DFT results

## NbRh2Al [P4/mmm]
DFT (LDA) results
average volume per atom: 14 Å3/atom